Computed values

With r2SCAN, we obtain for MnFe3Pd3Ni (Pmm2, no. 25) ((001) plane strained biaxially by +2.4%, remaining dimensions unchanged) an average nearest-neighbor distance ⟨d_NN⟩ of 2.641 angstrom, a shortest Ni–neighbor distance in the first coordination shell of 2.591 angstrom and a distance from nickel to the furthest atom in its first coordination sphere of 2.789 angstrom.
Calculations on a (100)-oriented Cs2CdGeTe4 surface (I-42m, no. 121) (4.5 Å thin film) with HSE06 yield an average nearest-neighbor distance ⟨d_NN⟩ of 2.928 angstrom, a distance between the top and bottom atomic planes of the slab of 2.771 angstrom and a minimum atomic pair distance r_min of 2.614 angstrom.
Calculations on Mg2AgAlSe4 (I-42m, no. 121) ((001) plane strained biaxially by +2.4%, remaining dimensions unchanged) with r2SCAN yield an average nearest-neighbor distance ⟨d_NN⟩ of 2.508 angstrom, a shortest Al–neighbor distance in the first coordination shell of 2.420 angstrom and a distance from aluminum to the furthest atom in its first coordination sphere of 2.420 angstrom.
With r2SCAN, we obtain for a (100)-oriented Pt2AuAg8 surface (C2/m, no. 12) (21.0 Å thin film) an average nearest-neighbor distance ⟨d_NN⟩ of 2.796 angstrom, a distance between the top and bottom atomic planes of the slab of 20.17 angstrom and a minimum atomic pair distance r_min of 2.671 angstrom.